Computed values

At the r²SCAN level, the lanthanum rhodium zinc silicide La2Rh4ZnSi3 in P-4m2, #115 shows an occupation n_3d per Zn atom of 9.9, an occupied Zn 3d band centre relative to E_F of -7.45 eV, an occupation n_3p per Si atom of 2.8 and an occupied Si 3p band centre relative to E_F of -3.54 eV.

According to r2SCAN+rVV10, Y4CuTe2Se in P2/m, #10 has an occupation n_5p per Te atom of 4.5, an occupied Te 5p band centre relative to E_F of -3.94 eV, an occupation n_4p per Se atom of 4.6 and an occupied Se 4p band centre relative to E_F of -4.80 eV.

According to r²SCAN, HfNiGa intermetallic in P-62c, #190 has an occupation n_5d per Hf atom of 3.1, an occupied Hf 5d band centre relative to E_F of -2.66 eV, an occupation n_3d per Ni atom of 8.8, an occupied Ni 3d band centre relative to E_F of -2.41 eV, an occupation n_4s per Ga atom of 1.1 and an occupied Ga 4s band centre relative to E_F of -7.18 eV.

At the r2SCAN+rVV10 level, K2BaCdBi2 intermetallic in Pmc21, #26 shows an occupation n_3p per K atom of 6.0, a K 3p-band center vs. VBM (occupied states) of -15.10 eV, an occupation n_5p per Ba atom of 6.0, a Ba 5p-band center vs. VBM (occupied states) of -13.57 eV, an occupation n_4d per Cd atom of 10 and a Cd 4d-band center vs. VBM (occupied states) of -8.69 eV.